compound; symmetry; system; theory; remark; result
Hf2Pd3Pt3; Pmmm; -; r²SCAN; -; worst-axis ρ0λ 64.1 ×10⁻¹⁶ Ω m²
C8H14CuN4O8; P2_1/c, #14; -; r2SCAN+rVV10; -; Cu–N nearest-neighbor distance 1.96 angstrom
melt-quenched amorphous ZTO (Sn:Zn = 51:49); -; -; r2SCAN+rVV10; a learned potential made the glass; "k_min(300 K) in the Cahill-Pohl model 0.98 W/m-K; high-temperature minimum thermal conductivity (Cahill model) 1.1 W/m-K; vL 5.29 km s⁻¹; shear sound velocity 2.68 km s⁻¹"
CaAgZnSi2; I-4m2, #119; +1.5% (001) biaxial strain; DFT-LDA; -; volume per atom 17.8 Å3/atom
GdCrF6; R-3, #148; 155Gd nuclear gamma resonance (NGR) spectrum; r²SCAN; -; "Gd IS (vs. SmPd3 source) 0.60 mm/s; gadolinium nuclear quadrupole coupling e²Qq -0.95 mm/s; principal EFG component Vzz at the Gd site -2.17 ×10²¹ V/m²; Gd quadrupolar asymmetry parameter ηQ 0.00"
RbCdSbBr5Cl; P1, #1; -; HSE; -; calculated electronic band gap 3.83 eV
ordered ZnTe0.5S0.5; Cm, #8; -; r²SCAN; -; "shear modulus G 30 GPa; modulus of elasticity in tension 77 GPa"
ZrRu2Zn; P4/mmm, #123; -; r²SCAN; -; "PDOS(EF) of zirconium 4d orbitals per eV per atom of Zr 0.40; PDOS(EF) of ruthenium 4d orbitals per eV per atom of Ru 1.25; PDOS(EF) of zinc 3d orbitals per eV per atom of Zn 0.055"
Pd6Cu5Si; Cmmm, #65; -; r²SCAN; -; "principal EFG component Vzz at the Si site -0.76 ×10²¹ V/m²; Si quadrupolar asymmetry parameter ηQ 0.73"
HgTaS2; R-3m, #166; -; r2SCAN+rVV10; -; volume per atom 21.4 Å3/atom
Ca2AlGeAs; P2_1/m, #11; -; r²SCAN; -; "principal EFG component Vzz at the Al site 0.63 ×10²¹ V/m²; Al quadrupolar asymmetry parameter ηQ 0.68; unsigned quadrupole coupling constant (QCC) of Al 2.23 MHz; Al NQR frequency ν_NQR (highest line) 0.623 MHz; principal EFG component Vzz at the Ge site 2.97 ×10²¹ V/m²; Ge quadrupolar asymmetry parameter ηQ 0.55"
Mn2TiS6; P-3m1; -; r2SCAN+rVV10 shifted to the HSE06 gap; -; "n∞ 3.87; high-frequency dielectric constant 15.0; n at 589 nm 4.56; Δn(λ → ∞) 0.823; optical birefringence at 589 nm 1.560; photon energy hν at the 1 per micron onset of direct absorption 0.99 eV"
Na2Pt(OH)6; P-3; -; r2SCAN+rVV10; -; "electron effective mass mn* (density of states) 4.2 m₀; effective density of states in the conduction band at 300 K 2.2e+20 per cm³; E_CB2 − E_CB1 0.04 eV; mh 3.6 m₀; m*_DOS,h 7.0 m₀; hole effective density of states (Nv) at 300 K 4.6e+20 per cm³"
Hf3Ti3S2Se10; Cm, #8; -; HSE06+D3(BJ); -; calculated smallest valence-to-conduction band gap at the same k-point 0.572 eV
CsScTe2; R-3m, #166; -; HSE; -; calculated min. direct gap 2.15 eV
Ti5Pd6Al; Immm, #71; -; r²SCAN; -; "worst-axis ρ0λ 18.8 ×10⁻¹⁶ Ω m²; transport spin polarization -13 %"